Simulation summary

Calculations on IrCuAl6 (space group P-6m2) with PET-OMat-S (machine-learned potential) yield a cell volume (Z = 1) of 125.4 Å³.